DFT results

r2SCAN meta-GGA run on Ga4In3Zn2 (P-1) finished: elastic stiffness constant C24 = -6.8 GPa, elastic stiffness constant C25 = 0.0 GPa, elastic stiffness constant C26 = 0.5 GPa, elastic stiffness constant C34 = -2.6 GPa, elastic stiffness constant C35 = 0.1 GPa, elastic stiffness constant C36 = 0.0 GPa
r2SCAN meta-GGA run on MgRhZr (Pnma) finished: elastic stiffness constant C11 = 154 GPa, elastic stiffness constant C12 = 77.1 GPa, elastic stiffness constant C13 = 80.8 GPa, elastic stiffness constant C22 = 184 GPa, elastic stiffness constant C23 = 89.1 GPa, elastic stiffness constant C33 = 189 GPa
r2SCAN meta-GGA run on Hf2Ni3Si4 (Cmce) finished: elastic stiffness constant C44 = 93.6 GPa, elastic stiffness constant C55 = 116 GPa, elastic stiffness constant C66 = 92.0 GPa
r2SCAN meta-GGA run on AuRhTi (Imm2) finished: elastic stiffness constant C11 = 230 GPa, elastic stiffness constant C12 = 194 GPa, elastic stiffness constant C13 = 130 GPa, elastic stiffness constant C22 = 226 GPa, elastic stiffness constant C23 = 158 GPa, elastic stiffness constant C33 = 232 GPa
r2SCAN meta-GGA run on BNb2Rh6 (Fm-3m) finished: elastic stiffness constant C11 = 404 GPa, elastic stiffness constant C12 = 199 GPa, elastic stiffness constant C44 = 113 GPa
r2SCAN meta-GGA run on Al2InP3 (Cc) finished: elastic stiffness constant C44 = 40.1 GPa, elastic stiffness constant C55 = 39.7 GPa, elastic stiffness constant C66 = 49.6 GPa, elastic stiffness constant C15 = 13.5 GPa, elastic stiffness constant C25 = -13.5 GPa, elastic stiffness constant C35 = 0.1 GPa
r2SCAN meta-GGA run on Ag2Mo2O11Se2 (C2/c) finished: elastic stiffness constant C44 = 8.2 GPa, elastic stiffness constant C55 = 20.3 GPa, elastic stiffness constant C66 = 31.5 GPa, elastic stiffness constant C15 = -12.2 GPa, elastic stiffness constant C25 = -12.8 GPa, elastic stiffness constant C35 = -4.9 GPa
r2SCAN meta-GGA run on Ca2Ge4PtRh (Amm2) finished: elastic stiffness constant C11 = 112 GPa, elastic stiffness constant C12 = 101 GPa, elastic stiffness constant C13 = 32.4 GPa, elastic stiffness constant C22 = 167 GPa, elastic stiffness constant C23 = 51.9 GPa, elastic stiffness constant C33 = 87.6 GPa
r2SCAN meta-GGA run on As4NiPd3TiZr2 (Pm) finished: elastic stiffness constant C44 = 58.6 GPa, elastic stiffness constant C55 = 54.2 GPa, elastic stiffness constant C66 = 72.2 GPa, elastic stiffness constant C15 = 0.6 GPa, elastic stiffness constant C25 = -3.3 GPa, elastic stiffness constant C35 = -6.9 GPa
r2SCAN meta-GGA run on CrGaS3 (C2/c) finished: elastic stiffness constant C46 = 7.6 GPa
r2SCAN meta-GGA run on CaF6Sn (Fm-3m) finished: elastic stiffness constant C11 = 163 GPa, elastic stiffness constant C12 = 11.2 GPa, elastic stiffness constant C44 = 8.9 GPa
r2SCAN meta-GGA run on B6Co12Pr (R-3m) finished: elastic stiffness constant C11 = 369 GPa, elastic stiffness constant C12 = 146 GPa, elastic stiffness constant C13 = 121 GPa, elastic stiffness constant C33 = 394 GPa, elastic stiffness constant C44 = 130 GPa, elastic stiffness constant C14 = -19.1 GPa
r2SCAN meta-GGA run on Ni2Si (P4/nmm) finished: elastic stiffness constant C11 = 246 GPa, elastic stiffness constant C12 = 191 GPa, elastic stiffness constant C13 = 146 GPa, elastic stiffness constant C33 = 384 GPa, elastic stiffness constant C44 = 47.9 GPa, elastic stiffness constant C66 = 120 GPa
r2SCAN meta-GGA run on NbNiZn (P63/mmc) finished: elastic stiffness constant C11 = 313 GPa, elastic stiffness constant C12 = 123 GPa, elastic stiffness constant C13 = 102 GPa, elastic stiffness constant C33 = 342 GPa, elastic stiffness constant C44 = 60.4 GPa
r2SCAN meta-GGA run on CS2Y3 (C2/m) finished: elastic stiffness constant C46 = 19.4 GPa
r2SCAN meta-GGA run on Ti2MoSn (P4/mmm) finished: elastic stiffness constant C11 = 220 GPa, elastic stiffness constant C12 = 123 GPa, elastic stiffness constant C13 = 107 GPa, elastic stiffness constant C33 = 226 GPa, elastic stiffness constant C44 = 74.2 GPa, elastic stiffness constant C66 = 60.7 GPa
r2SCAN meta-GGA run on In4MgMnS8 (R3m) finished: elastic stiffness constant C11 = 123 GPa, elastic stiffness constant C12 = 56.8 GPa, elastic stiffness constant C13 = 45.5 GPa, elastic stiffness constant C33 = 118 GPa, elastic stiffness constant C44 = 22.6 GPa, elastic stiffness constant C14 = 12.3 GPa
r2SCAN meta-GGA run on AlIn4Ti5 (P4/mmm) finished: elastic stiffness constant C11 = 193 GPa, elastic stiffness constant C12 = 53.3 GPa, elastic stiffness constant C13 = 65.8 GPa, elastic stiffness constant C33 = 152 GPa, elastic stiffness constant C44 = 81.9 GPa, elastic stiffness constant C66 = 39.3 GPa
r2SCAN meta-GGA run on BN3Zr4 (Pm-3m) finished: elastic stiffness constant C11 = 478 GPa, elastic stiffness constant C12 = 113 GPa, elastic stiffness constant C44 = 146 GPa
r2SCAN+U+rVV10 run on C6H10CoN2O8 (C2/c) finished: elastic stiffness constant C46 = 3.1 GPa
r2SCAN meta-GGA run on AlLa2Pd4Sn (P-3m1) finished: elastic stiffness constant C11 = 147 GPa, elastic stiffness constant C12 = 83.5 GPa, elastic stiffness constant C13 = 64.7 GPa, elastic stiffness constant C33 = 103 GPa, elastic stiffness constant C44 = 29.2 GPa, elastic stiffness constant C14 = -1.6 GPa
r2SCAN meta-GGA run on GeSc6Se3Si2 (C2/m) finished: elastic stiffness constant C46 = -12.2 GPa
r2SCAN meta-GGA run on MgNiRhZr (F-43m) finished: elastic stiffness constant C11 = 152 GPa, elastic stiffness constant C12 = 140 GPa, elastic stiffness constant C44 = 68.1 GPa
r2SCAN meta-GGA run on Cr2MnAuN (Pmm2) finished: elastic stiffness constant C11 = 289 GPa, elastic stiffness constant C12 = 80.3 GPa, elastic stiffness constant C13 = 73.5 GPa, elastic stiffness constant C22 = 259 GPa, elastic stiffness constant C23 = 80.1 GPa, elastic stiffness constant C33 = 275 GPa